First-principles data

## SrIr₂P₂ (space group I4/mmm), +1.5% uniaxial strain along [110]
DFT-r2SCAN results
strain averaged over the two transverse directions: -0.388 %

## Ag₂HgSnS₄ (space group I4̄2m), -0.5% uniaxial strain along [001]
DFT-r2SCAN results
strain averaged over the two transverse directions: 0.212 %

## Mg₂Zn₃S₃Te₂ (space group R3m), -1% uniaxial strain along [1-100]
DFT-HSE06 results
strain averaged over the two transverse directions: 0.304 %